Crystal, Space group, Method, Result
commensurate CDW 1T-Se2Ta, "P-1, triclinic", r²SCAN+rVV10, density of states at the Fermi level 0.18 per eV per atom
Rh2TaSn intermetallic, "I4/mmm, tetragonal", DFT-r2SCAN, ΔE_f -0.48 eV/atom